Computed values

## SrYIO6 [P-31c]
r2SCAN results
quadrupole coupling size (O): 8.64 MHz
highest NQR line (O): 2.59 MHz

## Ca₂LaSnN [P4/mmm]
r2SCAN results
quadrupole coupling size (La): 137 MHz
highest NQR line (La): 29.4 MHz
field gradient Vzz (Sn): 1.16 ×10²¹ V/m²
field gradient's asymmetry (Sn): 0.00
field gradient Vzz (N): -2.44 ×10²¹ V/m²
field gradient's asymmetry (N): 0.00

## Th2Ru2Tl [Cmmm]
r2SCAN results
quadrupole coupling size (Ru): 146 MHz
highest NQR line (Ru): 43.3 MHz
field gradient Vzz (Tl): -54.4 ×10²¹ V/m²
field gradient's asymmetry (Tl): 0.13

## Sc₂NiPt₂Zn [Ibam]
r2SCAN results
quadrupole coupling size (Ni): 3.54 MHz
highest NQR line (Ni): 1.92 MHz
field gradient Vzz (Zn): 2.55 ×10²¹ V/m²
field gradient's asymmetry (Zn): 0.40
quadrupole coupling size (Zn): 7.52 MHz
highest NQR line (Zn): 2.19 MHz

## Mg₂Zn₅Ga₄ [Immm]
r2SCAN results
quadrupole coupling size (Ga): 3.45 MHz
highest NQR line (Ga): 1.78 MHz

## NaGaCl₃ [P2₁/c]
r2SCAN+rVV10 results
quadrupole coupling size (Ga): 40.2 MHz
highest NQR line (Ga): 20.3 MHz

## BaNi₂Si₂ [I4/mmm]
r2SCAN results
quadrupole coupling size (Ni): 3.61 MHz
highest NQR line (Ni): 1.80 MHz
field gradient Vzz (Si): 3.02 ×10²¹ V/m²
field gradient's asymmetry (Si): 0.00

## LaMnCo₂ [R3̄m]
r2SCAN results
quadrupole coupling size (Mn): 82.3 MHz
highest NQR line (Mn): 24.7 MHz
field gradient Vzz (Co): 7.00 ×10²¹ V/m²
field gradient's asymmetry (Co): 0.00
quadrupole coupling size (Co): 71.1 MHz
highest NQR line (Co): 15.2 MHz

## CsBe₂UCl₈ [R3̄]
r2SCAN+U results
quadrupole coupling size (Be): 0.473 MHz
highest NQR line (Be): 0.236 MHz

## LaMnGe₃ [I4mm]
r2SCAN results
quadrupole coupling size (Mn): 9.53 MHz
highest NQR line (Mn): 2.75 MHz

## TiTaW₆ [P4/mmm]
r2SCAN results
quadrupole coupling size (Ta): 85.1 MHz
highest NQR line (Ta): 18.2 MHz

## LaZrCo₁₀ [Pmmm]
r2SCAN results
quadrupole coupling size (Zr): 46.6 MHz
highest NQR line (Zr): 14.0 MHz

## PrNi2Ge2 [I4/mmm]
r2SCAN results
quadrupole coupling size (Ge): 44.0 MHz
highest NQR line (Ge): 7.33 MHz

## BaSrCu₂P₂ [P3̄m1]
r2SCAN results
quadrupole coupling size (Sr): 18.9 MHz
highest NQR line (Sr): 3.15 MHz
field gradient Vzz (Cu): 12.3 ×10²¹ V/m²
field gradient's asymmetry (Cu): 0.00
quadrupole coupling size (Cu): 65.5 MHz
highest NQR line (Cu): 32.7 MHz

## La2MgO2Se2 [P-4m2]
r2SCAN results
quadrupole coupling size (Mg): 1.80 MHz
highest NQR line (Mg): 0.539 MHz
field gradient Vzz (Se): -8.06 ×10²¹ V/m²
field gradient's asymmetry (Se): 0.90

## NaPuVBr₆ [P3̄1c]
r2SCAN+U results
quadrupole coupling size (V): 0.349 MHz
highest NQR line (V): 0.073 MHz
field gradient Vzz (Br): -14.0 ×10²¹ V/m²
field gradient's asymmetry (Br): 0.40
quadrupole coupling size (Br): 104 MHz
highest NQR line (Br): 53.6 MHz

## C14H30CuN8O2S2 [P-1]
r2SCAN+rVV10 results
quadrupole coupling size (O): 9.76 MHz
highest NQR line (O): 2.59 MHz
field gradient Vzz (S): 21.8 ×10²¹ V/m²
field gradient's asymmetry (S): 0.12
quadrupole coupling size (S): 36.6 MHz
highest NQR line (S): 18.3 MHz

## Sr₃AuIn₃Ge₂ [P6̄2m]
r2SCAN results
quadrupole coupling size (In): 134 MHz
highest NQR line (In): 22.4 MHz
field gradient Vzz (Ge): -16.6 ×10²¹ V/m²
field gradient's asymmetry (Ge): 0.00
quadrupole coupling size (Ge): 78.6 MHz
highest NQR line (Ge): 13.1 MHz

## CsLiTe₂ [I4̄2d]
r2SCAN+rVV10 results
quadrupole coupling size (Li): 0.070 MHz
highest NQR line (Li): 0.035 MHz
field gradient Vzz (Te): 74.0 ×10²¹ V/m²

## CaSc₂Zn₉ [R3̄m]
r2SCAN results
quadrupole coupling size (Sc): 4.28 MHz
highest NQR line (Sc): 0.917 MHz

## CaGeIrO₆ [P3̄1c]
r2SCAN results
quadrupole coupling size (Ge): 8.64 MHz
highest NQR line (Ge): 1.44 MHz
field gradient Vzz (O): 6.78 ×10²¹ V/m²
field gradient's asymmetry (O): 0.64
quadrupole coupling size (O): 4.20 MHz
highest NQR line (O): 1.18 MHz

## PdPt₂Al₂ [P4/mbm]
r2SCAN results
quadrupole coupling size (Al): 6.07 MHz
highest NQR line (Al): 1.82 MHz

## Ba2RhSbN [P4/mmm]
r2SCAN+rVV10 results
quadrupole coupling size (N): 3.16 MHz
highest NQR line (N): 2.37 MHz

## Mg₂Ni₂AuZn₅ [P4/mbm]
r2SCAN results
quadrupole coupling size (Ni): 3.26 MHz
highest NQR line (Ni): 1.88 MHz

## TiPd₂Al₃ [P4/mmm]
r2SCAN results
quadrupole coupling size (Pd): 35.9 MHz
highest NQR line (Pd): 10.8 MHz

## Sr₂Pd₂Ga [Immm]
r2SCAN results
quadrupole coupling size (Pd): 151 MHz
highest NQR line (Pd): 41.2 MHz
field gradient Vzz (Ga): 5.60 ×10²¹ V/m²
field gradient's asymmetry (Ga): 0.50
quadrupole coupling size (Ga): 23.1 MHz
highest NQR line (Ga): 12.0 MHz

## KCaPrCl6 [P-31c]
r2SCAN+rVV10 results
quadrupole coupling size (Ca): 0.329 MHz
highest NQR line (Ca): 0.070 MHz
field gradient Vzz (Cl): -2.96 ×10²¹ V/m²
field gradient's asymmetry (Cl): 0.40
quadrupole coupling size (Cl): 5.85 MHz
highest NQR line (Cl): 3.00 MHz

## Pd₂InBi [Pbcm]
r2SCAN results
quadrupole coupling size (Bi): 58.4 MHz
highest NQR line (Bi): 9.41 MHz

## SrZnAl [Cmce]
r2SCAN results
quadrupole coupling size (Zn): 26.6 MHz
highest NQR line (Zn): 7.95 MHz
field gradient Vzz (Al): 2.59 ×10²¹ V/m²
field gradient's asymmetry (Al): 0.07
quadrupole coupling size (Al): 9.18 MHz
highest NQR line (Al): 2.75 MHz

## NiSO4 [Pmn21]
r2SCAN+U results
quadrupole coupling size (S): 5.05 MHz
highest NQR line (S): 2.53 MHz

## Y₃GaS [P2₁/m]
r2SCAN+rVV10 results
quadrupole coupling size (S): 1.77 MHz
highest NQR line (S): 0.884 MHz

## NiPt₃Ge₂ [Ibam]
r2SCAN results
quadrupole coupling size (Ge): 34.6 MHz
highest NQR line (Ge): 5.69 MHz